Formula  Theory  Remark  Result
TaN(10-10) (P-62m)/rhombohedral Ga2O3(0001)  r²SCAN+rVV10  this method failed a lab check: work of separation  work of separation W_sep 2.89 J/m2
CaTiO3(100)/cubic ZnS(110)  r²SCAN+rVV10  -  work of separation W_sep 1.11 J/m2; shortest nearest-neighbour distance across the interface 2.01 Å; interfacial dipole -1.50 eV
Pnma LaLuO3(001) on I4/m Ba2CaWO6(112)  r²SCAN+rVV10  -  work of separation W_sep 2.62 J/m2; shortest nearest-neighbour distance across the interface 1.96 Å; interfacial dipole -0.381 eV
Pd3B(010)/TiO2(110) (P42/mnm)  r²SCAN+rVV10  this method failed a lab check: work of separation  work of separation W_sep 1.00 J/m2
Zn(0001)/TiRu(110), fit 3  r²SCAN+rVV10  -  work of separation W_sep 2.99 J/m2; shortest nearest-neighbour distance across the interface 2.53 Å; Φ(film) − Φ(substrate) -0.361 eV
SiTe2(10-10)/GaP(111)B  r²SCAN+rVV10  this method failed a lab check: work of separation  work of separation W_sep 1.27 J/m2
Cu(111)/trigonal La2O3(0001)  r²SCAN+rVV10  this method failed a lab check: work of separation  work of separation W_sep 0.945 J/m2
Si(100)/Sr4P2O(001)  r²SCAN+rVV10  -  work of separation W_sep 1.39 J/m2; shortest nearest-neighbour distance across the interface 2.29 Å; interfacial dipole 2.03 eV
AlP(110)/Y2O3(110)  r²SCAN+rVV10  -  work of separation W_sep 2.09 J/m2; shortest nearest-neighbour distance across the interface 1.79 Å; interfacial dipole 3.26 eV
CuAl2(110)/K2Te(111)  r²SCAN+rVV10  this method failed a lab check: work of separation  work of separation W_sep 0.38 J/m2
body-centered cubic W(110)/cubic La2O3(110)  r²SCAN+rVV10  this method failed a lab check: work of separation  work of separation W_sep 1.47 J/m2
Ce(001)/CrB-structured TaB(111) interface  r²SCAN+rVV10  -  work of separation W_sep 3.28 J/m2; adhesion work (no more than twice the surface energy of the metal) 2.92 J/m2; Young–Dupré contact angle 0 deg; interfacial distance 2.26 Å
F-43m AlSb(100) on F-43m ScNiSb(100), fit 3  r²SCAN+rVV10  -  work of separation W_sep 2.19 J/m2; shortest nearest-neighbour distance across the interface 2.53 Å; interfacial dipole 0.970 eV
cubic ZnS(110)/CuCl(110)  r²SCAN+rVV10  -  ideal work of separation 0.87 J/m2; smallest atom-to-atom distance between the two slabs 2.18 Å; interfacial dipole -0.05 eV
CaTi2O4(001)/InS(010)  r²SCAN+rVV10  this method failed a lab check: work of separation  work of separation W_sep 1.85 J/m2
Mg(0001)/TaN-ended ε-Fe2N-structured Ta2N(10−11) interface  r²SCAN+rVV10  -  work of separation W_sep 1.94 J/m2; adhesion work (no more than twice the surface energy of the metal) 1.33 J/m2; Young–Dupré contact angle 0 deg; interfacial distance 1.71 Å
I4/m Nb5Te4(100) on P63/mmc Zr(10-11)  r²SCAN+rVV10  -  work of separation W_sep 1.66 J/m2; shortest nearest-neighbour distance across the interface 2.76 Å; Φ(film) − Φ(substrate) 0.172 eV
Pm-3m HoTl(110) on Fm-3m HgPo(110), fit 2  r²SCAN+rVV10  -  work of separation W_sep 1.84 J/m2; shortest nearest-neighbour distance across the interface 3.02 Å; Φ(film) − Φ(substrate) -1.05 eV
I-42d CdGeAs2(110) on P-421m BaS3(001)  r²SCAN+rVV10  -  work of separation W_sep 0.606 J/m2; shortest nearest-neighbour distance across the interface 2.30 Å; interfacial dipole 0.0372 eV
Ag2MoO4(110)/Ga2AsP(100) [zincblende (110)]  r²SCAN+rVV10  -  work of separation W_sep 1.12 J/m2; shortest nearest-neighbour distance across the interface 1.92 Å; interfacial dipole -0.06 eV
P4/nmm ZrSiSe(001) on P-3m1 TiTe2(0001)  r²SCAN+rVV10  -  work of separation W_sep 0.29 J/m2; shortest nearest-neighbour distance across the interface 3.55 Å; Φ(film) − Φ(substrate) -0.07 eV
MgO(100)/t-HfO2(001)  r²SCAN+rVV10  -  work of separation W_sep 0.632 J/m2; shortest nearest-neighbour distance across the interface 2.07 Å; interfacial dipole -0.759 eV
HfB2(10-11)/ZnCO3(10-14)  r²SCAN+rVV10  this method failed a lab check: work of separation  work of separation W_sep 1.10 J/m2
NdSb(100)/TaO2(100)  r²SCAN+rVV10  -  work of separation W_sep 0.91 J/m2; shortest nearest-neighbour distance across the interface 2.28 Å; Φ(film) − Φ(substrate) -0.43 eV
HfSi(210)/WSi2(001)  r²SCAN+rVV10  -  work of separation W_sep 2.73 J/m2; shortest nearest-neighbour distance across the interface 2.27 Å; Φ(film) − Φ(substrate) -0.45 eV
Cmcm YGe(010) on Pm-3m KZnF3(110)  r²SCAN+rVV10  this method failed a lab check: work of separation  work of separation W_sep 1.38 J/m2
NbIr3(100)/Ba2SnO4(001)  r²SCAN+rVV10  this method failed a lab check: work of separation  work of separation W_sep 1.32 J/m2
ZnSe(100)/BaWO4(001)  r²SCAN+rVV10  -  work of separation W_sep 0.750 J/m2; shortest nearest-neighbour distance across the interface 2.18 Å; interfacial dipole 1.28 eV
PdSb2(100)/ScNiBi(100)  r²SCAN+rVV10  this method failed a lab check: work of separation  work of separation W_sep 1.64 J/m2
La2Si2O7(011)/rhombohedral LaAlO3(10-14)  r²SCAN+rVV10  -  work of separation W_sep 0.92 J/m2; shortest nearest-neighbour distance across the interface 2.31 Å; interfacial dipole -1.77 eV
Mo(110)/rock salt-structured SrO(001) interface  r²SCAN+rVV10  this method failed a lab check: a work of adhesion's change between two substrates  work of separation W_sep 1.20 J/m2; adhesion work (no more than twice the surface energy of the metal) 1.20 J/m2; Young–Dupré contact angle 130 deg
TaC(100)/CrB4(100)  r²SCAN+rVV10  -  work of separation W_sep 3.37 J/m2; shortest nearest-neighbour distance across the interface 1.96 Å; Φ(film) − Φ(substrate) -0.129 eV